DFT results

When Al1 Co1 Mn1 Rh1 (#216) is calculated with DFT (PBEsol), the elastic constant C12 is 165.5 GPa, the elastic constant C44 is 140.5 GPa, the highest spin magnetic moment among all atomic sites is 2.993 Bohr magnetons, the Hill-averaged Poisson ratio is 0.286, the longitudinal sound speed in the polycrystalline material is 6.523 km s⁻¹ and the polycrystalline transverse sound velocity is 3.570 km s⁻¹.